DFT results

* AgNi₃F₇ (space group Imma, orthorhombic): r2SCAN magnetic moment 0.00 μB per formula unit
* Y₂TiN₂ (space group R-3m, rhombohedral): r2SCAN magnetic moment 0.00 μB per formula unit
* LiMgAl₂ (space group Fm-3m, cubic): r2SCAN magnetic moment 0.00 μB per formula unit
* MgSO₄ (magnesium sulphate) (space group Pnma, orthorhombic): r2SCAN magnetic moment 0.00 μB per formula unit
* Hf₅TiN₅ (space group C2/m, monoclinic): r2SCAN magnetic moment 0.00 μB per formula unit
* Rb4BiSbCl12 (space group R-3m): r2SCAN+rVV10 magnetic moment 0.00 μB per formula unit
* Sc₃Sn (space group P6₃/mmc, hexagonal): r2SCAN magnetic moment 2.38 μB per formula unit
* CsRbNiCl₄ (space group P2₁/m, monoclinic): r2SCAN+U+rVV10 magnetic moment 0.00 μB per formula unit
* NbMnAs (space group Pnma, orthorhombic): r2SCAN magnetic moment 0.00 μB per formula unit
* CaMg₂PdSi (space group I4/mmm, tetragonal): r2SCAN magnetic moment 0.00 μB per formula unit
* LiGaS₂ (lithium gallium sulfide) (space group I-42d, tetragonal): vdW-DF3-opt2 magnetic moment 0.00 μB per formula unit
* V2Pd9Sb (space group P4/mmm): r2SCAN magnetic moment 0.00 μB per formula unit
* TiN₂ (titanium dinitride) (space group I4/mcm, tetragonal): PBE magnetic moment 0.00 μB per formula unit
* Hf₄CoAg (space group P4/mmm, tetragonal): mBEEF (remark: other calculations of this phase find no net moment) magnetic moment 1.05 μB per formula unit
* gudmundite (FeSbS): r2SCAN+rVV10 magnetic moment 0.00 μB per formula unit
* CaNiIr₄ (space group P-6m2, hexagonal): r2SCAN magnetic moment 0.00 μB per formula unit